{"formula": "Rb2TeBr4I2", "sg": "C2/m", "xc": "HSE06 hybrid DFT", "remark": "doubtful: it includes the strain energy of another functional's geometry", "heat of formation [eV/atom]": -1.08}